Computed values

crystal; symmetry; theory; result
K3NaH4; Cmmm; r2SCAN; "E above hull 30 meV atom⁻¹; cohesive energy 1.88 eV per atom; density ρ 1.47 g/cc"
scheelite-type CsRuO4; I41/a; r2SCAN; "E above hull 0.0 meV atom⁻¹; cohesive energy 4.29 eV per atom; density ρ 3.94 g/cc"
triclinic Ba1 Cs2 O12 Pu3; P-1; r2SCAN; "E above hull 1 meV atom⁻¹; cohesive energy 5.24 eV per atom; density ρ 6.75 g/cc; ΔEf with SOC -2.703 eV per atom"
monoclinic Al2 O4 Sr1; P21; r2SCAN; "E above hull 0.0 meV atom⁻¹; cohesive energy 6.23 eV per atom; density ρ 3.56 g/cc"
triclinic Cs1 O8 Pd1 S2; P-1; r2SCAN; "E above hull 33 meV atom⁻¹; cohesive energy 4.13 eV per atom; density ρ 3.78 g/cc"
trigonal H12 Ir2 Ra3; P-3m1; r2SCAN; "E above hull 0.0 meV atom⁻¹; cohesive energy 3.37 eV per atom; density ρ 7.16 g/cc; ΔEf with SOC -0.626 eV per atom"
orthorhombic Mn1 S6 Y3; Cmc21; r2SCAN; "E above hull 83 meV atom⁻¹; cohesive energy 5.28 eV per atom; density ρ 3.73 g/cc"
orthorhombic La3CmO7; Cmcm; r2SCAN; "E above hull 1 meV atom⁻¹; cohesive energy 6.58 eV per atom; density ρ 7.26 g/cc; net magnetisation 5 μB per formula unit; ΔEf with SOC -3.401 eV per atom"